Simulation summary

[r2SCAN meta-GGA] BaZnF4 [Cmc21]: mh* along a = 3.3 m_e, hole effective mass along the c axis = 3.5 m_e, effective hole mass parallel to b = 18 m_e
[r2SCAN+rVV10] ScH₂Br [R3̄m, no. 166]: in-plane (ab) hole effective mass = 0.072 m_e, hole effective mass along the c axis = 16 m_e
[r2SCAN meta-GGA] FeRaIO₆ [P312, no. 149]: in-plane (ab) hole effective mass = 10 m_e, hole effective mass along the c axis = 20 m_e
[r2SCAN+rVV10] InMgRbBr₆ [P3̄1c, no. 163]: in-plane (ab) hole effective mass = 3.0 m_e, hole effective mass along the c axis = 24 m_e
[r2SCAN meta-GGA] calcium metasilicate [P2₁/m, no. 11]: effective hole mass parallel to b = 2.8 m_e, mh* along a = 4.8 m_e
[r2SCAN+rVV10] C32H24N2O14Rh2 [P-1]: mh* along a = 0.82 m_e
[r2SCAN+rVV10] C₉H₆CoN₆O₂ [C2/m, no. 12]: effective hole mass parallel to b = 25 m_e, m* of holes at 3° from the c-axis = 33 m_e
[r2SCAN meta-GGA] NbTiSbO₆ [P1̄, no. 2]: effective mass of holes at an angle of 16° to [111] = 0.53 m_e, effective mass of holes at an angle of 16° to [11̄1] = 3.0 m_e, hole effective mass at 6 degrees from the crystallographic a direction = 7.6 m_e
[r2SCAN+rVV10] actinium chloride [P6₃/m, no. 176]: in-plane (ab) hole effective mass = 3.5 m_e, hole effective mass along the c axis = 1.8 m_e
[r2SCAN+U+rVV10] N₂H₈MnSO₄F₃ [P2₁/c, no. 14]: hole effective mass at 7 degrees from the crystallographic a direction = 3.0 m_e, m* of holes at 7° from the normal to (001) = 25 m_e
[r2SCAN+rVV10] NO₂IrF₆ [Cmmm, no. 65]: hole effective mass along the c axis = 39 m_e
[r2SCAN+rVV10] Ra2P2S6 [P21/c]: hole eff. mass (24° from bc-plane normal) = 1.1 m_e, effective hole mass parallel to b = 2.7 m_e, effective mass of holes at an angle of 5° to [101̄] = 6.8 m_e
[r2SCAN+U] VInZnF₆ [C2, no. 5]: effective mass of holes at an angle of 5° to [101̄] = 2.6 m_e, effective hole mass parallel to b = 6.8 m_e, effective mass of holes at an angle of 10° to [101] = 21 m_e
[r2SCAN+U+rVV10] CrSn2F6 [P-1]: effective mass of holes at an angle of 2° to [110] = 2.6 m_e, m* of holes at 12° from the normal to (001) = 22 m_e, effective mass of holes at an angle of 16° to [11̄0] = 30 m_e
[r2SCAN+rVV10] C₇H₁₂AgNO₃S [C2, no. 5]: effective hole mass parallel to b = 1.1 m_e, mh* along a = 36 m_e
[r2SCAN meta-GGA] Cd₂Cu₂Ba₂S₅ [C2/m, no. 12]: m* of holes at 6° from the normal to (001) = 0.53 m_e, effective hole mass parallel to b = 1.1 m_e, hole effective mass at 6 degrees from the crystallographic a direction = 5.2 m_e
[r2SCAN+U] Ni₂Rb₂PoO₆ [C2/m, no. 12]: hole eff. mass (2° from bc-plane normal) = 11 m_e, effective hole mass parallel to b = 20 m_e, m* of holes at 2° from the c-axis = 39 m_e
[r2SCAN meta-GGA] Cu₂KAsS₃ [P1̄, no. 2]: hole eff. mass (24° from bc-plane normal) = 0.65 m_e, effective mass of holes at an angle of 7° to [101̄] = 1.7 m_e, effective hole mass parallel to b = 7.5 m_e
[r2SCAN meta-GGA] BiOSe [I4/mmm, no. 139]: in-plane (ab) hole effective mass = 0.50 m_e, hole effective mass along the c axis = 3.2 m_e
[r2SCAN+rVV10] Th₂Li₃KSe₆ [C2/m, no. 12]: effective hole mass parallel to b = 1.1 m_e, hole effective mass along the c axis = 1.5 m_e, mh* (⊥ bc plane) = 15 m_e
[r2SCAN meta-GGA] InScNa₂Si₄O₁₂ [C2, no. 5]: m* of holes at 12° from the c-axis = 3.4 m_e, effective hole mass parallel to b = 5.8 m_e, hole eff. mass (12° from bc-plane normal) = 9.8 m_e
[r2SCAN+U] CrMgY₂O₆ [P1̄, no. 2]: effective mass of holes at an angle of 13° to [110] = 4.0 m_e, effective mass of holes at an angle of 14° to [101] = 5.2 m_e
[r2SCAN+U] U₃CoCs₂O₁₂ [R3̄m, no. 166]: in-plane (ab) hole effective mass = 8.8 m_e, hole effective mass along the c axis = 1.1 m_e
[r2SCAN+rVV10] CeHoH2I4 [P-6m2]: in-plane (ab) hole effective mass = 14 m_e